First-principles data

HgGa4As4S (R3m), (11-20) slab, 4.0 Å thin film | r²SCAN (remark: doubtful: the cells may differ in a second way, such as a distortion that only some of them made, so their differences needn't come from the stated change) | surface ionisation energy: 5.62 eV
Sr2Bi2Te5 (P-3m1), at 600 K | r2SCAN+rVV10 | lattice thermal conductivity (k_L): 0.89 W/(m K) | isotopically pure lattice thermal conductivity: 0.90 W/(m K) | lattice contribution to the thermal conductivity with 100 nm grains: 0.76 W/(m K) | thermal diffusivity due to phonons: 0.78 mm²/s | isochoric heat capacity per unit volume: 1.15 MJ/(m³ K) | anharmonic linewidth/frequency (heat-capacity-weighted, %): 4.1
Y7SbS5 (Cmcm) | r²SCAN | mean Y Bader volume: 17.1 Å³ | mean Sb Bader volume: 42.1 Å³ | mean S Bader volume: 27.2 Å³
Gd2NpN4 (Pbam) | r²SCAN | hole effective mass along the a axis: 5.0 m_e | hole effective mass along [010]: 5.3 m_e
Ag3POS3 (Cm) | PBEsol | orientationally averaged effective hole mass (harmonic average): 0.645 m_e
bilayer with gallium selenide on top of Mo0.25W0.75S2 | r2SCAN+rVV10 | interface binding energy: 14.85 meV/Å^2 | vertical distance between the layers: 3.486 Å | potential step due to the interface dipole: -0.034 eV
Pd12PtAu3 (P4/mmm) | r²SCAN | Pd-4d N(E_F) per eV per Pd atom: 1.21 | Pt-5d N(E_F) per eV per Pt atom: 1.36 | Au-5d N(E_F) per eV per Au atom: 0.24
BaZn3ScGaO7 (P63mc), electrons | HSE06+SOC | (S²σ/τ)_max at T = 300 K: 2.5 ×10¹⁰ W/(m K² s) | (S²σ/τ)_max at T = 600 K: 6.6 ×10¹⁰ W/(m K² s) | (S²σ/τ)_max at T = 900 K: 12 ×10¹⁰ W/(m K² s)
Ti6MnP2 (P-62m) | r²SCAN (remark: metallic, and in good metals electrons carry most of the heat) | ratio of bulk to shear moduli (K/G): 1.65 | longitudinal sound velocity: 7.18 km s⁻¹ | S-wave velocity V_S: 4.15 km s⁻¹ | v_m: 4.61 km s⁻¹ | Debye temperature: 557 K | amorphous limit of the lattice thermal conductivity: 1.4 W/(m K)
C16H10ZnN4S4 (C2), (010) plane strained biaxially by -1% | r2SCAN+D3(BJ) | orientationally averaged effective hole mass (harmonic average): 4.069 m_e | strain energy per atom: 0.121 meV/atom | mean in-plane stress (negative in compression): -0.176 GPa
TiVAl2 (P4/mmm) | PBEsol | computed energy gap: 0.00 eV
HgInAsSe (R3m) | r2SCAN+rVV10 | nearest-neighbour bond length d(Hg–As): 2.57 Å | nearest-neighbour bond length d(In–As): 2.62 Å | nearest-neighbour bond length d(In–Se): 2.62 Å
RbNa2SnF8 (P2/m) | r²SCAN | formation energy relative to the convex hull: 24 meV/atom | cohesion energy: 3.80 eV atom⁻¹ | ρ: 3.43 g cm⁻³ | SOC-corrected formation energy: -2.697 eV atom⁻¹
Y3NiGa10 (Pmmm) | r²SCAN | optical dielectric constant (real part, 633 nm): 3.0 | ε″(633 nm): 27
PuZrB4 (P6/mmm) | r²SCAN | Pu spin moment magnitude (with SOC): 3.92 μ_B
a-Al2O3–Y2O3 (53 mol% Al2O3, 47 mol% Y2O3) | r²SCAN (remark: a learned potential made the glass) | total dielectric constant (electronic + ionic): 12.989
La2IrO5 (I4/m), +1.6% biaxial strain in the (100) plane | r²SCAN | density of states within about 0.4 eV of the Fermi energy: 0.625 states/eV per atom | strain energy per atom: 5.313 meV/atom | mean in-plane stress (negative in compression): 3.569 GPa
TiMoReS6 (Cm), under an applied pressure of 4.5 GPa | HISS | density of states within about 0.2 eV of the Fermi energy: 0.105 states/eV per atom
Cr4V2O9 (P-3c1) | r2SCAN+U | electric field gradient V_zz at V: 8.44 ×10²¹ V/m² | EFG asymmetry (V): 0.00 | V quadrupolar coupling constant C_Q (absolute value): 10.6 MHz | maximum vanadium nuclear quadrupole resonance (NQR) frequency: 2.27 MHz
Nb48InSi15 (P1) | r²SCAN | shear modulus G: 74 GPa | tensile modulus: 197 GPa
BaMgAsF (P4/nmm) | r²SCAN | formation enthalpy: -2.32 eV atom⁻¹
Cs3Ag2I7 (I4/mmm) | r2SCAN+rVV10 | elastic constant C11: 36.2 GPa | elastic constant C12: 10.7 GPa | elastic constant C13: 12.2 GPa | elastic constant C33: 34.3 GPa | elastic constant C44: 1.5 GPa | elastic constant C66: 7.6 GPa
half-Heusler TiPdSn, conduction-band electrons | r2SCAN+SOC (remark: The undoped crystal's own electrons and holes change the coefficient by 10 μV/K or more up to 10¹⁹ per cm³ at 600 K and up to 10²⁰ at 900 K, and the second set's often at heavier doping and lower temperature too. Those values hang on the gap, and on giving electrons and holes the same relaxation time. HSE06 gives these bands a gap of 0.71 eV) | absolute Seebeck coefficient S(T = 300 K) at doping level N = 1e+18 cm⁻³: -599 μV/K | absolute Seebeck coefficient S(T = 300 K) at doping level N = 1e+19 cm⁻³: -402 μV/K | absolute Seebeck coefficient S(T = 300 K) at doping level N = 1e+20 cm⁻³: -210 μV/K | absolute Seebeck coefficient S(T = 300 K) at doping level N = 1e+21 cm⁻³: -68 μV/K
SrCrNiAs2 (I-4m2) | r²SCAN (remark: metallic, and in good metals electrons carry most of the heat) | ratio of bulk to shear moduli (K/G): 1.89 | longitudinal sound velocity: 4.43 km s⁻¹ | S-wave velocity V_S: 2.47 km s⁻¹ | v_m: 2.75 km s⁻¹ | Debye temperature: 304 K | amorphous limit of the lattice thermal conductivity: 0.72 W/(m K)